crystal	functional	remark	index of refraction at 633 nm
glassy In22Zn16Ga5.2O56.8	r2SCAN with HSE06's shift	a learned potential made the glass	2.125
amorphous B51N32H17 at 2.584 g/cm³	r2SCAN with HSE06's shift	a learned potential made the glass; this method failed a lab check: refractive index	2.508
glassy Zn22.7Ga12.2Sn4.8Al3.9O56.4	r2SCAN with HSE06's shift	a learned potential made the glass	1.943
amorphous Sn60Mg29Zn11 oxide	r2SCAN with HSE06's shift	a learned potential made the glass	1.983
Zn0.28Sn0.27Ga0.24In0.21O1.495 glass	r2SCAN with HSE06's shift	a learned potential made the glass	2.036
glassy In23.7Si8.8Ga5.7O61.8	r2SCAN with HSE06's shift	a learned potential made the glass	1.913
glassy In19.2Zn15.4Sn7.1O58.3	r2SCAN with HSE06's shift	a learned potential made the glass	2.118
glassy In18.4Zn16.3Sn7.1O58.2	r2SCAN with HSE06's shift	a learned potential made the glass	2.112